Computed values

Crystal & Functional & Remark & Result \\
\hline
YSb on ZnTe(110) & r2SCAN with HSE06 band edges & this method failed a lab check: a barrier's change between two contacts on one III–V crystal; this method failed a lab check: a barrier's change between two nitrides or other such compounds on Si or Ge & Schottky barrier to the conduction band 0.0125 eV; Schottky barrier to the valence band 1.95 eV \\
Pm$\bar{3}$m ZrIr$_{3}$(110)/Pnma NaMgF$_{3}$(001) interface & r2SCAN+rVV10 with HSE06 band edges & this method failed a lab check: a barrier's change between two metals on one substrate & Schottky barrier to the conduction band 2.87 eV; Schottky barrier to the valence band 6.74 eV \\
Fm$\bar{3}$m Al(100)/Pnma TaVO$_{5}$(100) interface & r2SCAN+rVV10 with HSE06 band edges & this method failed a lab check: a barrier's change between two metals on one substrate & Schottky barrier to the conduction band 0.02 eV; Schottky barrier to the valence band 3.48 eV \\
Nb(110)/baddeleyite-type HfO$_{2}$(111) interface & r2SCAN+rVV10 with HSE06 band edges & - & Schottky barrier to the conduction band 1.47 eV \\
NiSb/diamond(111) interface & r2SCAN with HSE06 band edges & this method failed its lab check & Schottky barrier to the conduction band 4.09 eV; Schottky barrier to the valence band 1.21 eV \\
I4/mcm Mo$_{5}$Si$_{3}$(110)/P3$_{1}$21 GeO$_{2}$(10$\bar{1}$1) interface & r2SCAN+rVV10 with HSE06 band edges & this method failed a lab check: a barrier's change between two metals on one substrate & Schottky barrier to the conduction band 0.444 eV; Schottky barrier to the valence band 4.99 eV \\
Ga on AlAs(110) & r2SCAN with HSE06 band edges & this method failed a lab check: a barrier's change between two contacts on one III–V crystal; this method failed a lab check: a barrier's change between two nitrides or other such compounds on Si or Ge & Schottky barrier to the conduction band 1.02 eV; Schottky barrier to the valence band 0.977 eV \\
TiN(001)/BP(110) interface & r2SCAN+rVV10 with HSE06 band edges & - & Schottky barrier to the conduction band 1.29 eV \\
Im$\bar{3}$m Ta(110)/I4$_{1}$/amd LuPO$_{4}$(110) interface & r2SCAN+rVV10 with HSE06 band edges & this method failed a lab check: a barrier's change between two metals on one substrate & Schottky barrier to the conduction band 2.71 eV; Schottky barrier to the valence band 5.58 eV \\
TaRh$_{3}$/AlN(000$\bar{1}$) interface & r2SCAN with HSE06 band edges & this method failed its lab check & Schottky barrier to the conduction band 2.40 eV; Schottky barrier to the valence band 3.21 eV \\
PtSn4 on InAs(001) & r2SCAN with HSE06 band edges & this method failed its lab check & Schottky barrier to the conduction band -0.32 eV; Schottky barrier to the valence band 0.57 eV \\
RhTe$_{2}$/ML ZrS$_{3}$ & r2SCAN+rVV10 with HSE06 band edges & this method failed a lab check: a barrier's change between two contacts, against spectra & Schottky barrier to the conduction band 0.555 eV; Schottky barrier to the valence band 1.47 eV \\